Simulation summary

| formula | symmetry | method | result |
|---|---|---|---|
| Mn₃Cr₂Si₃O₁₂ garnet | - | r²SCAN+U | gap slope with pressure 6.8 meV/GPa; calculated gap slope with log volume -1.15 eV; calculated least direct gap slope with log volume -1.19 eV; log moment slope with log volume 0.03; hydrostatic bulk modulus 169 GPa |
| Pt2InSe3 | P-3m1 | DFT-r2SCAN | volume 21.7 Å³/atom |